Simulation summary

DFT (r2SCAN) predicts that BaAgF4 (I4/mcm) has a Néel transition temperature of 5.9 K, a mean-field critical temperature of 7.4 K, a Curie-Weiss temperature θCW of -7.3 K, an energy span of the magnon dispersion of 5.3 meV, a spin-wave velocity along the fastest direction of 3.3 km s⁻¹ and a minimum spin-wave velocity of 1.6 km s⁻¹.
DFT (r2SCAN) gives RbBi(SCN)4 (P21212) a compression modulus of 12 GPa.
PET-OMAD-S+D3(BJ) (machine-learned potential) gives Al2SSe2 (Imm2) an atomic volume of 22 A^3/atom.
hybrid DFT (HSE06) gives a (110)-oriented surface of novgorodovaite (Ca2(C2O4)Cl2·2H2O) (Ca-terminated, with OH beneath, from the bulk band edges) an E_vac − E_VBM of 7.3 eV.
hybrid DFT (HSE06) predicts that interstitial H in Sr5CaAl2O8F2 (Fmm2) has an ε(+/−) − Ev of 4.12 eV and an Ec − ε(+/−) of 1.88 eV.
r2SCAN+rVV10 gives an I4/mmm Li2CN2 (101)/P-1 Mg2V2O7 (001) stack an ideal work of separation of 0.766 J m⁻², a shortest interfacial contact distance of 1.88 Å and an interfacial dipole of -0.711 eV.
DFT (r2SCAN) gives La2Pd3InGa4 (P-4m2) a compression modulus of 98 GPa.
HSE06 + spin-orbit coupling gives electrons in the conduction band of Zn(AsF6)F (Imma) a thermoelectric power at 900 K and a carrier density of 1e+18 cm⁻³ of -588 μV/K, a thermoelectric power at 900 K and a carrier density of 1e+19 cm⁻³ of -390 μV/K, a thermoelectric power at 900 K and a carrier density of 1e+20 cm⁻³ of -201 μV/K and a thermoelectric power at 900 K and a carrier density of 1e+21 cm⁻³ of -64 μV/K.
r2SCAN with HSE06 band edges gives interstitial Ge in Bi12GeO20 (I23) (in the growth that favours it most) an E_form at the VBM (q = +4) of -4.61 eV, an E_form at the VBM (q = +3) of -2.88 eV, an E_form at the VBM (q = +2) of -1.88 eV, an E_form at the VBM (q = +1) of 1.62 eV, an E_form at the VBM (q = 0) of 4.55 eV and an E_form at the VBM (q = -1) of 8.20 eV.
DFT (r2SCAN) gives VTaRh6 (P4/mmm) a phonon-limited in-plane resistivity ρab at 300 K of 10.33 uOhm cm, a phonon resistivity ρph parallel to c at T = 300 K of 10.16 uOhm cm, an electron-phonon coupling constant λ of 0.271 and an electronic mean free path at T = 300 K of 11.13 nm.
DFT (r2SCAN) gives Y3Pd5 (P-62m) an unscreened free-carrier plasma energy ħω_p of 3.14 eV, a smallest principal Drude plasma energy ħω_p of 2.90 eV, a ħω of the lowest plasmon of 10.76 eV, a solar absorptance of an opaque sample of 44 %, a daylight transmittance of a 10 nm film of 29 % and a spectral width of the indefinite-permittivity range of 0.00 eV.
DFT (r2SCAN) predicts that a (10-10)-oriented surface of Na3Ca3AlP4 (P6_3mc) (Ca-terminated, with 2 Na beneath, from the bulk band edges) has an E_vac − E_VBM of 2.6 eV.
hybrid DFT (HSE06) predicts that the (100) surface of In2Ga2S5Se (C2) (9.3 Å film) (remark: doubtful: the cells may differ in a second way, such as a distortion that only some of them made, so their differences needn't come from the stated change) has a conduction band minimum below the vacuum level of 4.2 eV.
DFT (r2SCAN) gives NbVGaC (P6_3mc) an atomic volume of 13 A^3/atom.
r2SCAN with HSE06 band edges predicts that N on O's site in Pb3GeO5 (P21) (site 2a at 0.33 0.09 0.31) has a zero-phonon energy for electron capture at a centre of charge 0 of 2.31 eV, a reorganisation energy λ for electron capture by a centre of charge 0 of 0.82 eV, an average phonon energy ⟨ħω⟩ for electron trapping at a defect of charge 0 of 40 meV, a lower bound on the HR factor for electron capture at charge 0 of 20.4, a classical electron capture barrier for charge state 0 of 0.67 eV and a PL band maximum ħω_max for radiative capture of a CBM electron in charge state 0 of 1.49 eV.
DFT (r2SCAN) predicts that perite (PbBiO2Cl) has an electron Fröhlich coupling constant of 1.82, a polaron binding energy E_pol (electron) of 70 meV, an electron effective mass including polaronic renormalisation of 0.49 mₑ and an effective LO phonon energy ħω_LO of 38 meV.